Simulation summary

| Formula | Space group | Theory | Density of states within about 0.4 eV of the Fermi energy [states/eV per atom] |
|---|---|---|---|
| MgTa5O12 | C2 | r2SCAN+D3(BJ)-ATM | 0.160 |